Simulation summary

Calculations on orthorhombic Cl₂S₂ in Fdd2 with r2SCAN+rVV10 yield a volume of the unit cell of 917.4 Å³ and a number of atoms in the cell of 32.
Calculations on trigonal AgMg in P3m1 with PBEsol yield a unit-cell volume of 220.9 Å³, a number of formula units Z of 6 and a volume per atom of 18.41 Å³.
With PW91, we obtain for trigonal Ba₂O₃Sr in P3̄m1 a cell volume V of 122.1 Å³ and a number of formula units Z of 1.
Calculations on orthorhombic AlGa₃In₂Sb₆ in Pmm2 with PBEsol yield a cell volume V of 368.1 Å³, a number of formula units Z of 1 and a volume per atom of 30.68 Å³.
Calculations on hexagonal Mo₃NbS₆Se₆W₂ in P6̄2m with GFN1-xTB (tight binding) yield a unit-cell volume (Z = 1) of 323.6 Å³.
With MACE-MPA-0 (machine-learned potential), we obtain for orthorhombic HfO₆Pb₂Ti in Amm2 a unit cell volume of 279.0 Å³ and a number of atoms in the cell of 20.
Calculations on Nb3Al5 in Fmm2 with AM05 yield a unit-cell volume (32 atoms) of 527.7 Å³.
Calculations on monoclinic Sb₄Sc₂V₃ in P2₁/m with r2SCAN+rVV10 yield a cell volume V of 1550 Å³ and a number of formula units Z of 8.